Within PBEsol, Nb3TaAg4O12 (Im-3m) (remark: doubtful: the cell and its end members may not have kept one structure) is found to have an energy of mixing from AgTaO3 and AgNbO3 in the Pm-3m structure of 0.230 meV/atom.